{"compound": "SnPd₂Ca₈", "space_group": "C2/m", "method": "r2SCAN", "elastic stiffness C44 [GPa]": 14.6, "elastic stiffness C55 [GPa]": 19.5, "elastic stiffness C66 [GPa]": 0.8, "elastic stiffness C15 [GPa]": -3.6, "elastic stiffness C25 [GPa]": 2.1, "elastic stiffness C35 [GPa]": 2.3}